First-principles data

Task: estimate the r²SCAN result for Al7P2As3Sb2 (R3m, no. 160).
Answer: unit cell volume (hexagonal axes, Z = 3) 1006 Å³

Task: estimate the PBEsol result for LiLaOS (P4/nmm, no. 129).
Answer: unit cell volume 136.2 Å³ and number of atoms in the cell 8

Q: What does PBEsol give for cadmium mercury zinc telluride (CdHgZn2Te4) (P3m1, no. 156)?
A: The unit cell volume is 247.4 Å³ and the number of formula units Z is 1.

Task: estimate the r²SCAN result for Ca2YCu3 (P4/mmm).
Answer: unit cell volume (6 atoms) 130.2 Å³ and volume per atom 21.69 Å³